We ran r²SCAN on Ce2Ni5C3 (space group No. 127) and found that its net magnetization is 0.17 Bohr magnetons per atom. We ran r2SCAN + spin-orbit coupling on electrons in NaNbSe2 (space group P63/mmc) (remark: The undoped crystal's own electrons and holes change the coefficient by 10 μV/K or more up to 10¹⁸ per cm³ at 600 K and up to 10¹⁹ at 900 K, and the second set's often at heavier doping and lower temperature too. Those values hang on the gap, and on giving electrons and holes the same relaxation time. r2SCAN usually makes a gap too narrow. HSE06 gives these bands a gap of 0.97 eV) and found that its peak relaxation-time-normalized power factor at 600 K is 58 ×10¹⁰ W/(m K² s) and its peak relaxation-time-normalized power factor at 900 K is 87 ×10¹⁰ W/(m K² s).